First-principles data

Formula & Space group & Method & Unit cell volume (Z = 1) [Å³] & Volume per atom [Å³] \\
\hline
Au2NiSn & P4/mmm & BLYP & 73.69 & 18.42 \\